Q: What does DFT-r2SCAN give for orthorhombic ScZr6Co2 (Immm)?
A: The Sc 3d electron count per atom (filled states) is 1.8, the occupied Sc 3d band center relative to the Fermi level is -1.05 eV, the Zr 4d electron count per atom (filled states) is 3.1, the occupied Zr 4d band center relative to the Fermi level is -1.58 eV, the Co 3d electron count per atom (filled states) is 7.9 and the occupied Co 3d band center relative to the Fermi level is -2.00 eV.